Q: What does r²SCAN give for Cu2MgSiSeS3 (Cm)?
A: The total spin moment is 0.00 μB per formula unit.

Q: What does r²SCAN give for Cs4Li4Cu2Ga2Se5S3 (P1)?
A: The total magnetic moment per formula unit is 0.00 μB.

Q: What does r2SCAN+U give for SrCaFeNbO6 (F-43m)?
A: The magnetic moment is 0.00 μB per formula unit.

Q: What does optB86b-vdW give for NaLiTe (sodium lithium telluride) (Pnma)?
A: The total spin moment is 0.00 μB per formula unit.

Task: estimate the HSE result for NpPSe (P4/nmm) (remark: another spin order may be lower).
Answer: net moment 3.41 μB per formula unit

Task: estimate the r²SCAN result for HfMn2Pt3Sb3 (Imm2).
Answer: total spin moment per formula unit 9.01 μB

Task: estimate the r2SCAN+U+rVV10 result for AuTiF6 (gold titanium fluoride) (P-1).
Answer: magnetic moment 0.00 μB/formula unit

Task: estimate the r2SCAN+U result for strontium ferrate(VI) (I41/amd).
Answer: net moment per formula unit 0.00 μB

Q: What does HSE give for SrAs2O4 (P21/c)?
A: The net magnetic moment is 0.00 μB per formula unit.

Task: estimate the r²SCAN result for Lu3Ir4Ge4 (lutetium iridium germanide) (Immm).
Answer: total spin moment per formula unit 0.00 μB

Task: estimate the AM05 result for potassium hexafluororhenate(IV) (P-3m1) (remark: other calculations of this phase find no net moment).
Answer: net moment 3.00 μB/formula unit

Task: estimate the r²SCAN result for YAu2Si2 (yttrium gold silicide) (I4/mmm).
Answer: net magnetic moment 0.00 μB per formula unit

Q: What does r2SCAN+rVV10 give for Li2CuP (lithium copper phosphide) (Cmcm)?
A: The total magnetic moment per formula unit is 0.00 μB.

Task: estimate the WC result for intermetallic Ni2AuAg (Pmm2) (remark: another spin order may be lower).
Answer: magnetic moment per formula unit 0.68 μB

Q: What does GGA-PBE give for zinc telluride (P-1)?
A: The magnetic moment is 0.00 μB/formula unit.

Task: estimate the r²SCAN result for Rb4Ho4TcGe (P-1) (remark: 4f moments left out).
Answer: net magnetic moment 0.00 μB per formula unit